{"formula": "CaLaPt2Zn2", "sg": "P-3m1", "xc": "r²SCAN", "wavenumber of the lowest-lying optical phonon at the Brillouin zone centre (negative if imaginary) [cm^-1]": 59.52}
{"formula": "Zn5TeSe4", "sg": "I-4m2", "case": "Al on Zn's site, site 4e at 0 0 0.4", "xc": "HSE06", "(+1/0) thermodynamic transition level above the valence band edge [eV]": 2.05, "(+1/0) thermodynamic transition level below the conduction band edge [eV]": 0.02}
{"formula": "Cl4InKMg", "sg": "P21/m", "xc": "r2SCAN+rVV10", "centre of gravity of the occupied Cl 3p states with respect to the top of the valence band [eV]": -2.22}
{"formula": "AsBa2PS6", "sg": "R3", "xc": "rev-vdW-DF2", "electron effective mass [m_0]": 0.33}
{"formula": "O3SSr", "sg": "Pnma", "xc": "r²SCAN", "m*_DOS (electrons) [m_0]": 4.5, "conduction band effective density of states N_c at 300 K [cm^-3]": 2.4e+20, "splitting between the lowest and second-lowest conduction bands [eV]": 0.00, "valence-band hole effective mass [m_0]": 3.7, "hole DOS mass m_dh [m_0]": 5.9, "valence-band effective DOS at 300 K [cm^-3]": 3.6e+20}
{"formula": "GaNaS4Sn", "sg": "I-4", "xc": "PBEsol", "static dielectric constant": 8.4}
{"formula": "HfSc5", "sg": "C2/m", "xc": "r²SCAN", "Sc 3d partial density of states at the Fermi level per eV per Sc atom": 0.94, "Hf 5d partial density of states at the Fermi level per eV per Hf atom": 1.59}
{"formula": "M-HoO4Ta", "case": "substitutional F impurity at the O site, at (0.16, 0.29, 0.66), Wyckoff 8f, defect E_form minimized over allowed chemical potentials", "xc": "r2SCAN with HSE06 band edges", "defect formation energy E^f for a mid-gap Fermi level [eV]": -0.56}
{"formula": "MnPZr(010) slab", "sg": "Pnma", "case": "5.4 Å thick film", "xc": "PBEsol", "surface energy σ [J/m^2]": 2.51}
{"formula": "AgInSn2", "sg": "R3m", "xc": "r²SCAN", "n(Sn 5s) per atom summed over filled states": 1.6, "occupied Sn 5s band center relative to the Fermi level [eV]": -6.88, "n(Sn 5p) per atom summed over filled states": 2.6, "occupied Sn 5p band center relative to the Fermi level [eV]": -2.92}
{"formula": "Bi4Se7Si", "sg": "P-3m1", "case": "Na interstitial", "xc": "a hydrogen-like model (on r2SCAN+rVV10's band mass)", "remark": "a hydrogen-like estimate", "donor ionization energy ΔE_D from the conduction band edge [eV]": 0.00, "trap depth of the deepest defect level, relative to the nearest band edge [eV]": 0.00}
{"formula": "Cl6NpRbTl2", "sg": "R3", "xc": "HSE06", "calculated VBM–CBM gap [eV]": 3.66}